1. Sc4OSe3 (#65): r2SCAN+D3(BJ) volume of the unit cell 284.1 Å³, number of formula units Z 2
2. iron diboride (#59): PET-OMat-S (machine-learned potential) volume of the unit cell 45.54 Å³, number of atoms in the cell 6, volume per atom 7.591 Å³